1. hexagonal K3B2Ta3O12 (#189): PBEsol conventional cell volume (Z = 1) 262.9 Å³, volume per atom 13.15 Å³
2. tetragonal Ni2Ca3N3 (#139): r2SCAN conventional cell volume (16 atoms) 241.9 Å³